{"formula": "Y2Ru3Al", "sg": "#166", "xc": "r²SCAN", "η_Q(Al)": 0.00, "magnitude of the Al quadrupole coupling constant [MHz]": 8.93, "highest NQR transition frequency for Al [MHz]": 2.68}
{"formula": "C16H12N2", "sg": "#14", "xc": "r2SCAN+rVV10", "E_hull [meV per atom]": 208, "cohesive energy E_c [eV atom⁻¹]": 5.32, "theoretical density [g/cm3]": 1.34}
{"formula": "Rh3NiGa2", "sg": "P-3m1", "case": "+2.25% shear strain between [0001] and [11-20]", "xc": "HSE06", "net magnetic moment μ [μ_B/atom]": 0.3}
{"formula": "NaBa4CuO4(CO3)2", "sg": "#121", "xc": "r²SCAN", "E_hull [meV per atom]": 0.0, "cohesive energy E_c [eV atom⁻¹]": 5.45, "theoretical density [g/cm3]": 5.20}